formula; symmetry; theory; result
Ba2PdSi (barium palladium silicide); R3m, No. 160; r2SCAN+rVV10; "cohesion energy 4.01 eV per atom; mass density 4.56 g cm⁻³"
ordered Ba0.75Ca0.25; P4/mmm, No. 123; r2SCAN meta-GGA; "cohesion energy 2.03 eV per atom; mass density 3.13 g cm⁻³"
Na2ThNpN4 (sodium thorium neptunium nitride); P2/m, No. 10; r2SCAN meta-GGA; "cohesion energy 5.09 eV per atom; mass density 7.60 g cm⁻³; formation energy per atom including spin-orbit coupling -1.170 eV per atom"